[PBE] orthorhombic Pt3Cd3Ga2 (#25): cell volume V (Z = 1) = 148.3 Å³
[r2SCAN] tetragonal La2Ni (#140): cell volume V = 324.1 Å³, number of formula units Z = 4, volume per atom = 27.01 Å³
[PBEsol] orthorhombic ScAlGa (#74): cell volume V = 206.6 Å³, number of atoms in the cell = 12
[revTPSS] tetragonal TlS (I4/mcm): cell volume V (16 atoms) = 414.4 Å³
[r2SCAN] cubic Hf3Ni3Sb4 (#220): cell volume V (Z = 4) = 738.0 Å³, volume per atom = 18.45 Å³
[PBE] tetragonal Pb2HfRuO6 (#123): cell volume V (Z = 1) = 134.5 Å³
[r2SCAN] orthorhombic NbMo2 (#69): cell volume V (12 atoms) = 196.0 Å³, volume per atom = 16.33 Å³
[MACE-MPA-0 (machine-learned potential)] Cu2CoPbSe4 (Fmm2): cell volume V (32 atoms) = 759.5 Å³, volume per atom = 23.74 Å³
[r2SCAN] CaNb2S6 (P1): cell volume V = 1678 Å³, number of atoms in the cell = 72
[LDA] Sn2Cl3Br (Cmcm): cell volume V = 733.6 Å³, number of formula units Z = 4, volume per atom = 30.57 Å³
[r2SCAN] tetragonal Be4TlAs3 (#123): cell volume V = 139.5 Å³, number of atoms in the cell = 8
[r2SCAN+rVV10] tetragonal In4Se3S3 (#109): cell volume V = 2074 Å³, number of formula units Z = 8, volume per atom = 25.92 Å³